First-principles data

r2SCAN+rVV10 gives K3YU2S6 (C2/m) a dNN(Y–S) of 2.77 angstrom, a dNN(U–S) of 2.82 angstrom and a dNN(K–S) of 3.17 angstrom.
r2SCAN+rVV10 gives C12H8BrF3N2O3 (P-1) a dNN(C–H) of 1.08 angstrom, a dNN(C–O) of 1.21 angstrom, a dNN(C–N) of 1.30 angstrom, a dNN(C–F) of 1.33 angstrom, a dNN(C–C) of 1.38 angstrom and a dNN(C–Br) of 1.87 angstrom.
r2SCAN predicts that La3Mg4Ge4 (Immm) has a dNN(Ge–Ge) of 2.48 angstrom, a dNN(Mg–Ge) of 2.58 angstrom, a dNN(La–Mg) of 3.33 angstrom and a dNN(La–Ge) of 3.36 angstrom.
r2SCAN gives Rh2VO6 (P321) a dNN(V–O) of 1.84 angstrom and a dNN(Rh–O) of 1.98 angstrom.
r2SCAN gives Y2Fe3Ga9 (Cmcm) a dNN(Fe–Ga) of 2.50 angstrom and a dNN(Y–Ga) of 2.98 angstrom.
r2SCAN predicts that CaAuSi (Imm2) has a dNN(Si–Si) of 2.54 angstrom, a dNN(Au–Si) of 2.58 angstrom, a dNN(Ca–Au) of 3.01 angstrom and a dNN(Ca–Si) of 3.01 angstrom.